First-principles data

[DFT (r2SCAN)] CrAu4 (I4/m): Vzz at the Cr nucleus = -0.22 ×10²¹ V/m², (Vxx − Vyy)/Vzz at the Cr site = 0.00, magnitude of CQ(Cr) = 0.813 MHz, position of the highest-frequency peak in the chromium NQR spectrum = 0.406 MHz
[r²SCAN+rVV10] Sr8BiSb3I4 (R-3m): Vzz at the Bi nucleus = 13.6 ×10²¹ V/m², (Vxx − Vyy)/Vzz at the Bi site = 0.00, magnitude of CQ(Bi) = 138 MHz, position of the highest-frequency peak in the bismuth NQR spectrum = 23.1 MHz, Vzz at the Sb nucleus = 6.07 ×10²¹ V/m², (Vxx − Vyy)/Vzz at the Sb site = 0.10
[DFT (r2SCAN)] MnPd3Al2 (P4/mmm): Vzz at the Mn nucleus = -1.28 ×10²¹ V/m², (Vxx − Vyy)/Vzz at the Mn site = 0.00, magnitude of CQ(Mn) = 10.2 MHz, position of the highest-frequency peak in the manganese NQR spectrum = 3.05 MHz, Vzz at the Al nucleus = -0.01 ×10²¹ V/m²
[DFT (r2SCAN)] Ta10Nb (C2/m): Vzz at the Nb nucleus = 0.85 ×10²¹ V/m², (Vxx − Vyy)/Vzz at the Nb site = 0.24, magnitude of CQ(Nb) = 6.57 MHz, position of the highest-frequency peak in the niobium NQR spectrum = 1.09 MHz
[DFT (r2SCAN)] TiNi12Zn3 (P4/mmm): Vzz at the Ti nucleus = 0.03 ×10²¹ V/m²
[DFT (r2SCAN)] MnPd6Ga2 (C2/m): Vzz at the Mn nucleus = -2.61 ×10²¹ V/m², (Vxx − Vyy)/Vzz at the Mn site = 0.40, magnitude of CQ(Mn) = 20.8 MHz, position of the highest-frequency peak in the manganese NQR spectrum = 6.06 MHz, Vzz at the Ga nucleus = -1.61 ×10²¹ V/m², (Vxx − Vyy)/Vzz at the Ga site = 0.21
[DFT (r2SCAN)] Pt5GaSn (P4/mmm): Vzz at the Ga nucleus = -1.24 ×10²¹ V/m², (Vxx − Vyy)/Vzz at the Ga site = 0.00, magnitude of CQ(Ga) = 5.11 MHz, position of the highest-frequency peak in the gallium NQR spectrum = 2.56 MHz, Vzz at the Sn nucleus = -8.49 ×10²¹ V/m², (Vxx − Vyy)/Vzz at the Sn site = 0.00
[DFT (r2SCAN)] BaCuPaS4 (P21/m): Vzz at the Ba nucleus = -9.45 ×10²¹ V/m², (Vxx − Vyy)/Vzz at the Ba site = 0.14, magnitude of CQ(Ba) = 53.9 MHz, position of the highest-frequency peak in the barium NQR spectrum = 27.1 MHz, Vzz at the Cu nucleus = 1.12 ×10²¹ V/m², (Vxx − Vyy)/Vzz at the Cu site = 0.09
[r²SCAN+rVV10] Y4AuAsTe2 (P2/m): Vzz at the As nucleus = 1.34 ×10²¹ V/m², (Vxx − Vyy)/Vzz at the As site = 0.04, magnitude of CQ(As) = 10.1 MHz, position of the highest-frequency peak in the arsenic NQR spectrum = 5.04 MHz
[r²SCAN+rVV10] SnF4 (I4/mmm): Vzz at the Sn nucleus = -25.3 ×10²¹ V/m², (Vxx − Vyy)/Vzz at the Sn site = 0.00
[r²SCAN+U] MnP2O7 (P-1): Vzz at the Mn nucleus = -0.67 ×10²¹ V/m², (Vxx − Vyy)/Vzz at the Mn site = 0.12, magnitude of CQ(Mn) = 5.31 MHz, position of the highest-frequency peak in the manganese NQR spectrum = 1.59 MHz
[DFT (r2SCAN)] Ca2Bi2O5 (P21/c): Vzz at the Ca nucleus = 3.64 ×10²¹ V/m², (Vxx − Vyy)/Vzz at the Ca site = 0.66, magnitude of CQ(Ca) = 3.59 MHz, position of the highest-frequency peak in the calcium NQR spectrum = 0.734 MHz, Vzz at the Bi nucleus = -60.4 ×10²¹ V/m², (Vxx − Vyy)/Vzz at the Bi site = 0.57